Computed values

At the DFT-r2SCAN level, TlCuZrF7 (Cmcm) shows a hole mass along the b-axis of 38 m0.
According to r²SCAN+rVV10, Re₆Rb₄S₁₃ (C2/c, no. 15) has a hole effective mass along a direction 7° from [10−1] of 0.86 m0, a hole effective mass at 24° from the normal to the bc plane of 3.3 m0 and a hole mass along the b-axis of 6.0 m0.
At the DFT-r2SCAN level, NaTlTcF6 (P-31c) shows a basal-plane hole effective mass of 17 m0.
According to r²SCAN+rVV10, Bi3PS3 (P21/m) has a hole mass along the b-axis of 0.11 m0, a hole eff. mass (3° from a) of 0.22 m0 and a hole effective mass at 3° from the c* axis of 0.97 m0.
At the r²SCAN+U level, Mo₃RbCs₂F₁₂ (R-3m, no. 166) shows a basal-plane hole effective mass of 3.5 m0.
At the r²SCAN+U level, Mn₃OF₈ (P-1, no. 2) shows a hole effective mass along a direction 3° from [1−10] of 2.8 m0 and a hole effective mass along a direction 13° from [110] of 35 m0.
At the DFT-r2SCAN level, PuN₃O₆ (R3m, no. 160) shows an effective hole mass along the crystallographic c axis of 17 m0.
According to r²SCAN+rVV10, SrKRbCl₄ (I4mm, no. 107) has a basal-plane hole effective mass of 6.4 m0 and an effective hole mass along the crystallographic c axis of 4.2 m0.
According to r²SCAN+U, MoInBaF₆ (P-3, no. 147) has a basal-plane hole effective mass of 3.4 m0 and an effective hole mass along the crystallographic c axis of 4.5 m0.
At the r²SCAN+rVV10 level, Be₄CdTe₅ (I-4m2, no. 119) shows a basal-plane hole effective mass of 0.51 m0 and an effective hole mass along the crystallographic c axis of 0.81 m0.
At the r²SCAN+rVV10 level, Sn₃Rb₄Cl₁₀ (I4/mmm, no. 139) shows a basal-plane hole effective mass of 0.12 m0.
According to DFT-r2SCAN, Ga₂CuAgO₄ (P-6m2, no. 187) has a basal-plane hole effective mass of 2.2 m0.
At the DFT-r2SCAN level, Bi₂O₂S (P-3m1, no. 164) shows a basal-plane hole effective mass of 0.92 m0 and an effective hole mass along the crystallographic c axis of 1.7 m0.
At the DFT-r2SCAN level, Na3Zn2AuO6 (C2/m) shows a hole effective mass at 11° from the normal to the bc plane of 1.9 m0, a hole effective mass at 11 degrees from the crystallographic c direction of 3.4 m0 and a hole mass along the b-axis of 3.7 m0.
At the r²SCAN+rVV10 level, Cs2YP2S7 (C2) shows a hole mass along the b-axis of 0.83 m0, a hole effective mass along a direction 19° from [101] of 1.2 m0 and a hole effective mass along a direction 23° from [10−1] of 5.4 m0.
At the r²SCAN+U level, FeLaO₄ (I4₁/amd, no. 141) shows a basal-plane hole effective mass of 2.9 m0 and an effective hole mass along the crystallographic c axis of 0.63 m0.
At the r²SCAN+rVV10 level, ZnCd₃Cl₈ (R-3m, no. 166) shows a basal-plane hole effective mass of 3.0 m0 and an effective hole mass along the crystallographic c axis of 1.5 m0.
According to r²SCAN+rVV10, gamma-NaAsSe₂ (Pc, no. 7) has a hole effective mass at 19 degrees from the crystallographic c direction of 1.7 m0, a hole mass along the b-axis of 3.0 m0 and a hole effective mass at 19° from the normal to the bc plane of 3.7 m0.
According to DFT-r2SCAN, Sm₃SbO₃ (C2/m, no. 12) has a hole mass along the b-axis of 0.12 m0, a hole effective mass at 12° from the normal to the bc plane of 3.6 m0 and a hole effective mass at 12 degrees from the crystallographic c direction of 5.3 m0.
At the r²SCAN+U+rVV10 level, Mn₂CuBr₅ (Cm, no. 8) shows a hole effective mass at 7 degrees from the crystallographic c direction of 2.0 m0, a hole mass along the b-axis of 3.5 m0 and a hole effective mass at 7° from the normal to the bc plane of 17 m0.
At the r²SCAN+rVV10 level, Bi₂AuAgRb₄ (C2/m, no. 12) shows a hole effective mass along a direction 19° from [101] of 1.7 m0, a hole effective mass at 20 degrees from the crystallographic c direction of 2.4 m0 and a hole mass along the b-axis of 5.9 m0.
According to r²SCAN+rVV10, USe2Br2 (C2/m) has a hole effective mass at 3° from the normal to the bc plane of 47 m0.
At the r²SCAN+rVV10 level, PtCs₂Se₂ (Immm, no. 71) shows a hole mass along the b-axis of 0.92 m0, a hole mass along the a-axis of 0.92 m0 and an effective hole mass along the crystallographic c axis of 1.7 m0.
At the r²SCAN+U level, VZnBi₂O₆ (Cm, no. 8) shows a hole mass along the b-axis of 4.4 m0, a hole eff. mass (14° from a) of 4.8 m0 and a hole effective mass at 14° from the c* axis of 17 m0.